K5O3Rb in No. 12 was studied in HSE06 hybrid DFT, where its theoretical band gap equals 1.76 eV.

AgAs3Ca2Pd4 in No. 115 was studied in r2SCAN meta-GGA, where its mean Bader charge on calcium atoms equals 1.46 e, its mean Bader charge on palladium atoms equals -0.43 e, its mean Bader charge on silver atoms equals -0.04 e and its mean Bader charge on arsenic atoms equals -0.39 e.

Cu2MnRb2Te4 in No. 12 was studied in r2SCAN+rVV10, where its Cu 3d projected DOS at the Fermi level (states/eV per Cu atom) equals 0.25, its Mn 3d projected DOS at the Fermi level (states/eV per Mn atom) equals 0.19, its Te 5s projected DOS at the Fermi level (states/eV per Te atom) equals 0.008 and its Te 5p projected DOS at the Fermi level (states/eV per Te atom) equals 0.51.

AsBa4BiI2 in No. 10 was studied in r2SCAN+rVV10 shifted to the HSE06 gap, where its static index of refraction (electronic only) equals 2.50, its high-frequency dielectric constant equals 6.27, its refractive index at 589 nm equals 2.83, its birefringence in the long-wavelength limit equals 0.038, its birefringence at 589 nm equals 0.094 and its energy at which direct absorption first reaches 1 per micrometre equals 1.53 eV.

Within r2SCAN meta-GGA, CuHf4NiP2 in No. 6 is found to have an elastic stiffness C11 of 322 GPa, an elastic stiffness C12 of 107 GPa, an elastic stiffness C13 of 98.0 GPa, an elastic stiffness C22 of 299 GPa, an elastic stiffness C23 of 123 GPa and an elastic stiffness C33 of 262 GPa.

CoGe2MgO6 in No. 2 was studied in r2SCAN+U, where its formation energy from the elements equals -2.06 eV/atom.

Within r2SCAN meta-GGA, AgAs2CaCu2 in No. 164 is found to have an occupation n_3d per Cu atom of 9.7, a copper 3d band centre (filled states only, Fermi level at zero) of -2.92 eV, an occupation n_4d per Ag atom of 9.9, a silver 4d band centre (filled states only, Fermi level at zero) of -4.45 eV, an occupation n_4s per As atom of 1.7 and an arsenic 4s band centre (filled states only, Fermi level at zero) of -11.05 eV.

Within HSE06 hybrid DFT, Li on Sr's site in SrGa2Si2O8 in C2/c (remark: further charges may be stable) is found to have an E(-1/0) - E_VBM of 0.94 eV and an E_CBM - E(-1/0) of 4.92 eV.

Na4CaCd3Zr2O10 in C2/m was studied in HSE06 hybrid DFT, where its theoretical band gap equals 3.85 eV.

Within r2SCAN+rVV10, a-La2O3-GeO2-TiO2-Ta2O5 (molar ratio 20.1:35.1:35.1:9.7) (remark: a learned potential made the glass; this method failed its lab check; its conductivities tend to be low) is found to have an AF thermal conductivity at 600 K of 0.831 W/m-K.

Within r2SCAN shifted to the HSE06 gap, Gd2Ge2O7 in P-1 is found to have a refractive index at 589 nm at 40° to the c axis of 1.88, a refractive index at 589 nm in a direction 24° from the b axis of 1.90 and a n (λ = 589 nm, E at 34° to a) of 1.91.

Hf2Sc3Zr3 in No. 71 was studied in r2SCAN meta-GGA, where its elastic stiffness C11 equals 110 GPa, its elastic stiffness C12 equals 64.4 GPa, its elastic stiffness C13 equals 61.2 GPa, its elastic stiffness C22 equals 109 GPa, its elastic stiffness C23 equals 64.3 GPa and its elastic stiffness C33 equals 107 GPa.

Within HSE06+BSE, YLuH2O2S2 in Pm (remark: doubtful) is found to have a binding energy Eb of the lowest-energy direct exciton of 0.524 eV.

Within r2SCAN meta-GGA, C12H8F6O3 in No. 2 is found to have a r2SCAN band gap before spin-orbit correction of 3.42 eV.

Within r2SCAN+rVV10, Lu2O5Zr in No. 15 is found to have an average electron effective mass of 2.05 m0.

Within HSE06 + spin-orbit coupling, Ag3S8TiY3 in No. 166 is found to have a 900 K thermoelectric power (TEP) without doping of 693 μV K⁻¹.